DFT results

Measurements on CaZnF4 (I41/a) find a melting point of 796 °C. With PET-MAD, by thermodynamic integration, we obtain for CaZnF<sub>4</sub> (I4<sub>1</sub>/a, no. 88) a T<sub>m</sub> (universal MLIP) of 997 K, a ΔH<sub>fus</sub> (uMLIP) of 54.6 kJ/mol and a ΔV/V on melting (uMLIP) of 3.6 %.
Calculations on Sc2Ni3Be14 (R-3m) with PET-OMat, by thermodynamic integration yield a T<sub>m</sub> (universal MLIP) of 1240 K, a ΔH<sub>fus</sub> (uMLIP) of 232 kJ/mol and a ΔV/V on melting (uMLIP) of 1.4 %.
With PET-MAD, by thermodynamic integration, we obtain for Zr<sub>5</sub>Ga<sub>3</sub>B (P6<sub>3</sub>/mcm, no. 193) a T<sub>m</sub> (universal MLIP) of 2041 K, a ΔH<sub>fus</sub> (uMLIP) of 280.8 kJ/mol and a ΔV/V on melting (uMLIP) of 4.0 %.
Calculations on Hf2PtAl3 (P63/mmc) with PET-OMat, by thermodynamic integration yield a T<sub>m</sub> (universal MLIP) of 1577 K, a ΔH<sub>fus</sub> (uMLIP) of 157.2 kJ/mol and a ΔV/V on melting (uMLIP) of 8.5 %.
Calculations on Hf3Nb2Ga4 (P63/mcm) with PET-MAD, by thermodynamic integration yield a T<sub>m</sub> (universal MLIP) of 1811 K, a ΔH<sub>fus</sub> (uMLIP) of 260.1 kJ/mol and a ΔV/V on melting (uMLIP) of 5.5 %.
With PET-MAD, by thermodynamic integration, we obtain for Zr<sub>3</sub>Ti<sub>2</sub>Pt<sub>3</sub> (P6<sub>3</sub>/mcm, no. 193) a T<sub>m</sub> (universal MLIP) of 1456 K, a ΔH<sub>fus</sub> (uMLIP) of 153.6 kJ/mol and a ΔV/V on melting (uMLIP) of 3.8 %.
With PET-MAD, by thermodynamic integration, we obtain for ZrRhAs (F-43m) a T<sub>m</sub> (universal MLIP) of 1833 K, a ΔH<sub>fus</sub> (uMLIP) of 116.7 kJ/mol and a ΔV/V on melting (uMLIP) of -0.3 %.
Calculations on NpPd<sub>2</sub>Ge<sub>2</sub> (I4/mmm, no. 139) with PET-OMat, by thermodynamic integration yield a T<sub>m</sub> (universal MLIP) of 937 K, a ΔH<sub>fus</sub> (uMLIP) of 69.0 kJ/mol and a ΔV/V on melting (uMLIP) of 0.1 %.
Calculations on TiCu2P2 (P-3m1) with PET-MAD, by thermodynamic integration yield a T<sub>m</sub> (universal MLIP) of 1334 K, a ΔH<sub>fus</sub> (uMLIP) of 68.0 kJ/mol and a ΔV/V on melting (uMLIP) of 1.8 %.
Calculations on Ti<sub>2</sub>OsC (I4mm, no. 107) with PET-MAD, by thermodynamic integration yield a T<sub>m</sub> (universal MLIP) of 2062 K, a ΔH<sub>fus</sub> (uMLIP) of 134.8 kJ/mol and a ΔV/V on melting (uMLIP) of 4.5 %.
With PET-OMat, by thermodynamic integration, we obtain for TiV<sub>2</sub>B<sub>2</sub>C (Cmmm, no. 65) a T<sub>m</sub> (universal MLIP) of 2375 K, a ΔH<sub>fus</sub> (uMLIP) of 318.6 kJ/mol and a ΔV/V on melting (uMLIP) of 9.0 %.
With PET-MAD, by thermodynamic integration, we obtain for TaWB3 (Cmcm) a T<sub>m</sub> (universal MLIP) of 2578 K, a ΔH<sub>fus</sub> (uMLIP) of 227.0 kJ/mol and a ΔV/V on melting (uMLIP) of 9.5 %.
With PET-MAD, by thermodynamic integration, we obtain for OsAl<sub>3</sub> (P6<sub>3</sub>/mmc, no. 194) a T<sub>m</sub> (universal MLIP) of 2126 K, a ΔH<sub>fus</sub> (uMLIP) of 104.4 kJ/mol and a ΔV/V on melting (uMLIP) of 3.7 %.
Calculations on HfZr5Rh3 (Fmmm) with PET-MAD, by thermodynamic integration yield a T<sub>m</sub> (universal MLIP) of 1032 K, a ΔH<sub>fus</sub> (uMLIP) of 76.5 kJ/mol and a ΔV/V on melting (uMLIP) of 1.3 %.
Calculations on MgCuAl (Cmcm, no. 63) with PET-MAD, by thermodynamic integration yield a T<sub>m</sub> (universal MLIP) of 957 K, a ΔH<sub>fus</sub> (uMLIP) of 48.9 kJ/mol and a ΔV/V on melting (uMLIP) of 7.1 %.
Experiment gives Ti2Cu (I4/mmm) a melting point of 990 °C (incongruent, peritectic). Calculations on Ti<sub>2</sub>Cu (I4/mmm, no. 139) with PET-MAD, by thermodynamic integration yield a T<sub>m</sub> (universal MLIP) of 1341 K, a ΔH<sub>fus</sub> (uMLIP) of 49.8 kJ/mol and a ΔV/V on melting (uMLIP) of 1.7 %.
Calculations on Cu<sub>7</sub>Be<sub>4</sub>Zn<sub>3</sub> (P4/mmm, no. 123) with PET-MAD, by thermodynamic integration yield a T<sub>m</sub> (universal MLIP) of 846 K, a ΔH<sub>fus</sub> (uMLIP) of 143 kJ/mol and a ΔV/V on melting (uMLIP) of 3.6 %.
In experiments on HfB2 (P6/mmm), the melting point is 3347 °C. With PET-MAD, by thermodynamic integration, we obtain for AlB2-type HfB<sub>2</sub> (P6/mmm, no. 191) a T<sub>m</sub> (universal MLIP) of 3624 K, a ΔH<sub>fus</sub> (uMLIP) of 231.0 kJ/mol and a ΔV/V on melting (uMLIP) of 18.4 %.
Calculations on ScNiSi (Pnma, no. 62) with PET-OMat, by thermodynamic integration yield a T<sub>m</sub> (universal MLIP) of 1867 K, a ΔH<sub>fus</sub> (uMLIP) of 102.3 kJ/mol and a ΔV/V on melting (uMLIP) of 8.3 %.
Calculations on HfCu<sub>2</sub>P<sub>2</sub> (P-3m1, no. 164) with PET-MAD, by thermodynamic integration yield a T<sub>m</sub> (universal MLIP) of 1800 K, a ΔH<sub>fus</sub> (uMLIP) of 119.0 kJ/mol and a ΔV/V on melting (uMLIP) of 3.3 %.
With PET-MAD, by thermodynamic integration, we obtain for Sc3Pt4Si4 (Immm) a T<sub>m</sub> (universal MLIP) of 1629 K, a ΔH<sub>fus</sub> (uMLIP) of 305 kJ/mol and a ΔV/V on melting (uMLIP) of 7.0 %.
With PET-MAD, by thermodynamic integration, we obtain for RhZn<sub>13</sub> (C2/m, no. 12) a T<sub>m</sub> (universal MLIP) of 889 K, a ΔH<sub>fus</sub> (uMLIP) of 130 kJ/mol and a ΔV/V on melting (uMLIP) of 5.1 %.
Calculations on Ta<sub>3</sub>Co<sub>2</sub>Si (Fd-3m, no. 227) with PET-OMat, by thermodynamic integration yield a T<sub>m</sub> (universal MLIP) of 1500 K, a ΔH<sub>fus</sub> (uMLIP) of 97.2 kJ/mol and a ΔV/V on melting (uMLIP) of 2.7 %.